Computed values

Crystal	Symmetry	Method	Result
ordered In0.5Ga0.5N	Pmc21	r²SCAN	rms displacement at 298 K (N, a) 0.069 Å; rms displacement at 298 K (N, b) 0.068 Å; rms displacement at 298 K (N, c) 0.069 Å
AlWO4	P21/c	r2SCAN+U	rms displacement at 298 K (Al, a) 0.058 Å; rms displacement at 298 K (Al, b) 0.063 Å; rms displacement at 298 K (Al, c) 0.062 Å; rms displacement at 298 K (W, a) 0.050 Å; rms displacement at 298 K (W, b) 0.050 Å; rms displacement at 298 K (W, c) 0.052 Å